First-principles data

Pt₃Mg in Cmmm, orthorhombic by r2SCAN meta-GGA -> unscreened Drude ħω_p 7.10 eV, minimum Drude plasma frequency over polarization directions 6.57 eV, quasi-static Q_LSPR (−ε1/ε2) at 633 nm 0.77, total solar absorptance of an opaque surface 27 %, luminous transmittance of a 10 nm thick film 28 %, width of the photon-energy range with hyperbolic dispersion 0.00 eV
BiTiLaO₆ in P312, trigonal by r2SCAN meta-GGA (remark: doubtful) -> harmonic mean of the directional hole effective masses 4.426 m0
GaInMgSe₄ in I4̄, tetragonal by r2SCAN and r2SCAN+rVV10 (remark: signs depend on the cell's orientation) -> Pockels tensor component r63 -3.62 pm/V, Pockels tensor component r41 -3.02 pm/V, Pockels tensor component r13 0.91 pm/V, Pockels tensor component r51 0.82 pm/V
amorphous gallium-germanium-selenium (12 at.% Ga, 24 at.% Ge and 64 at.% Se) by r2SCAN+rVV10 (remark: a learned potential made the glass) -> material density 4.405 g cm⁻³, Young's modulus 21.642 GPa, ⟨CN⟩ 2.823, bond length averaged over all bonds 2.396 Å, formation energy -0.310 eV atom⁻¹
Ga2TeS in C2/m, sheet, 2 layers by rVV10 -> cleavage energy 0.30 J/m2
Mo2RhNi in Pmmn by r2SCAN meta-GGA -> distance from Rh to its farthest first-shell neighbor 2.797 Å
Y₅LaSb₃As₃ in Cm, monoclinic by WC -> theoretical Eg 0.00 eV
Rb₂SeO₂F₄ in I4/mmm, tetragonal by r2SCAN+D3(BJ) (remark: doubtful) -> harmonic mean of the directional hole effective masses 5.694 m0